* AlSrSiN<sub>3</sub> in P2<sub>1</sub>: DFT (r2SCAN) electron Fröhlich coupling constant 1.71, e⁻ polaron binding energy 124 meV, polaron effective mass m*<sub>p</sub> (electron) 1.0 m_0, dimensionless Fröhlich hole–phonon coupling constant 2.12, E<sub>b</sub> (hole polaron) 156 meV, polaron effective mass m<sub>p</sub>* (holes) 1.7 m_0